Simulation summary

Crystal; Symmetry; Method; Remark; Result
Mg2Mn3O8; R-3m; r2SCAN+U; -; "volume of the unit cell (hexagonal axes) 395.9 Å³; number of formula units Z 3"
Mg2La; Fd-3m; PET-MAD-S 1.6 (machine-learned potential); -; "volume of the unit cell (Z = 8) 671.9 Å³; volume per atom 28.00 Å³"
Ca6Ag2P; P21/c; r²SCAN; -; "volume of the unit cell (Z = 2) 582.3 Å³; volume per atom 32.35 Å³"
NaSr4B3N6; Im-3m; r²SCAN; -; volume of the unit cell (28 atoms) 427.8 Å³
HfWTiN3; P-3m1; HSE06; -; volume of the unit cell (Z = 2) 123.0 Å³
Li4NiSb2O8; P21/c; r2SCAN+U; -; "volume of the unit cell 765.0 Å³; number of formula units Z 4"
ordered In0.5Ga0.5Se; P3m1; rev-vdW-DF2; -; "volume of the unit cell 437.2 Å³; number of atoms in the cell 16"
Li2NiO2; P-3m1; rigid-ion Morse (force field); -; "volume of the unit cell 42.91 Å³; number of atoms in the cell 5"
PtIrO2; R-3m; SCAN; -; "volume of the unit cell (hexagonal axes) 147.1 Å³; number of atoms in the cell 12"
LuCuO2; P63/mmc; r²SCAN; -; "volume of the unit cell 116.8 Å³; number of atoms in the cell 8"
Fe4CoPt5; P4/mmm; PET-OMat-S (machine-learned potential); -; volume of the unit cell (10 atoms) 138.8 Å³
In2Al4AsP3Sb2; C2; r²SCAN; -; volume of the unit cell (24 atoms) 606.4 Å³
Ra3Dy4O9; P3; r²SCAN; -; "volume of the unit cell (Z = 4) 1126 Å³; volume per atom 17.60 Å³"
Cu3AgSO; R3m; PBE+U; doubtful: it relaxed to a cell whose proportions differ from the given one's by over 8%; volume of the unit cell (hexagonal axes, Z = 3) 314.0 Å³
AuAg4Al; Cmmm; GGA-PBEsol; -; volume of the unit cell (12 atoms) 196.7 Å³
wurtzite ZnS; P63mc; GGA-PBEsol; -; "volume of the unit cell 77.08 Å³; number of formula units Z 2"
Pt2Ni2Cu3Ru; Fmmm; PET-OMat-S (machine-learned potential); -; "volume of the unit cell 410.9 Å³; number of formula units Z 4; volume per atom 12.84 Å³"
HfW4Si3C8; P3m1; r²SCAN; -; "volume of the unit cell 196.2 Å³; number of atoms in the cell 16"
Ag2InAlSe4; Pc; r2SCAN+rVV10; -; "volume of the unit cell 414.9 Å³; number of formula units Z 2; volume per atom 25.93 Å³"
LaWBO6; P21; r²SCAN; -; "volume of the unit cell 230.9 Å³; number of formula units Z 2"
Ca4AsTe2Br; P2/m; r2SCAN+rVV10; -; "volume of the unit cell (Z = 1) 236.9 Å³; volume per atom 29.61 Å³"
MgIn3; I4/mmm; r²SCAN; -; volume of the unit cell (Z = 2) 194.5 Å³
Zr2GaC MAX phase; -; revTPSS; -; "volume of the unit cell 134.4 Å³; number of atoms in the cell 8"
Ga8Te3Se3S2; Pm; PBE+D3(BJ); -; "volume of the unit cell 411.3 Å³; number of formula units Z 1"